Simulation summary

formula, symmetry, functional, result
CuGdO₂, "P6₃/mmc, hexagonal", HSE06 hybrid DFT, cell volume V (8 atoms) 128.8 Å³; volume per atom 16.10 Å³
zincblende GeC, "F-43m, cubic", r2SCAN meta-GGA, cell volume V (Z = 4) 95.48 Å³